Simulation summary

Calculations on CuAsBrCl6 (P1) with r2SCAN+rVV10 shifted to the HSE06 gap yield an index of refraction at 589 nm along a principal axis tilted 34° from b of 2.00, an index of refraction at 589 nm along a principal axis tilted 35° from a of 2.09 and a RI at 589 nm (22° from the c axis) of 2.57. Calculations on orthorhombic ZnAlInO4 (No. 74) with PBEsol yield a mean atomic volume of 11 Å3/atom. Calculations on tetragonal RbK4CuO2S (No. 123) with PBEsol yield a lowest optical phonon frequency at Γ (imaginary shown as negative) of 50.70 cm⁻¹. With r²SCAN, we obtain for rhombohedral Ba2Pd6AlAs (No. 166) (remark: metallic, and in good metals electrons carry most of the heat) a Pugh ratio (K/G) of 3.95, a speed of longitudinal sound waves of 3.87 km/s, a transverse elastic wave velocity vt of 1.68 km/s, a mean acoustic wave velocity of 1.90 km/s, a Debye temp. of 202 K and a minimum lattice thermal conductivity κ_min of 0.51 W/m·K. Calculations on cubic Rb2SrCdCl6 (No. 225) with PBEsol yield a lowest optical phonon frequency at Γ (imaginary shown as negative) of -56.91 cm⁻¹, an average high-frequency dielectric constant of 2.833, a directionally averaged long-wavelength refractive index of 1.683 and a ne − no of 0.000. With r²SCAN, we obtain for triclinic Y2GeO4(CO3) (No. 2) an average QTAIM charge of Y of 2.32 e, an average QTAIM charge of Ge of 2.45 e, an average QTAIM charge of C of 2.39 e and an average QTAIM charge of O of -1.35 e. With r²SCAN, we obtain for Mg6RhAg (I4/mmm) a wavelength of the reflectance dip of 570 nm and a R_min at the reflectivity dip of 66 %. With r²SCAN, we obtain for monoclinic Zn2(BO3)(OH) (No. 4) a C44 of 33.4 GPa, a C55 of 26.8 GPa, a C66 of 30.9 GPa, a C15 of 12.5 GPa, a C25 of 7.7 GPa and a C35 of 22.9 GPa. With r²SCAN, we obtain for Zn4B6O12S (I-43m) (at 600 K) a κ_lat without phonon-isotope scattering of 12 W/m·K, a CV/V of 3.58 MJ/(m³ K), a heat-capacity-weighted anharmonic phonon linewidth as a percentage of frequency of 2.2 and a third-order force as a percentage of the second-order force for classical thermal displacements of 17. Calculations on LaBrClI (Pm) (1 + 1 superlattice) with SCAN+rVV10 (remark: doubtful) yield a CBM effective mass of 3.53 m₀. Calculations on Zr2CN (Pnnm) with LDA yield a DOS within ~0.2 eV of EF of 0.376 states/eV per atom. With r2SCAN+rVV10, we obtain for CsHI (Immm) a mean atomic volume of 42 Å3/atom. With r2SCAN+U, we obtain for Mn3Cr(PO4)4 (P-1) a bulk modulus B of 100 GPa. With r²SCAN, we obtain for tetragonal Mg3NiAg2 (No. 123) a bulk modulus B of 77 GPa. With r2SCAN+U, we obtain for trigonal FePdSbO6 (No. 163) a magnetization M of 0.0 μ_B/atom. With DD-RSH-CAM with spin-orbit coupling, we obtain for trigonal Mg6N3I2Br (No. 164) a calculated Eg of 1.3 eV. With PET-OMat-S (machine-learned potential), we obtain for orthorhombic Pb2GeSeTe2 (No. 44) a lowest optical phonon frequency at Γ (imaginary shown as negative) of -77.36 cm⁻¹. With r²SCAN, we obtain for monoclinic Ca4Rh3 (No. 15) a bulk modulus B of 46 GPa. With PBEsol, we obtain for NiIr2Se4 (C2/m) a DOS within ~0.2 eV of EF of 0.712 states/eV per atom. Calculations on monoclinic HfMoSn2S8 (No. 12) with PBEsol yield an enthalpy of formation of -0.7 eV per atom. With vdW-DF3-opt2, we obtain for Li4Bi2O (I4/mmm) an enthalpy of formation of -0.9 eV per atom. With r2SCAN and r2SCAN+rVV10, we obtain for orthorhombic Au2GeS3 (No. 36) a refractive index na (E ∥ a) of 2.360, a refractive index for light polarized along the b axis of 2.694 and a nc of 2.747. With r²SCAN, we obtain for orthorhombic Zn4MnSe4S (No. 44) a first-order pressure coefficient of the electronic gap of 58.3 meV/GPa, a calculated derivative of the band gap with respect to ln V of -3.77 eV, a calculated dE_g^dir/d ln V of -3.77 eV, a d(log moment)/d(log volume) of 0.13 and a bulk modulus (K) of 64.6 GPa. Calculations on cubic Sc6Al2N (No. 225) with r²SCAN yield a real dielectric function ε1(633 nm) of -4.2 and an imaginary permittivity ε″ at 633 nm of 13.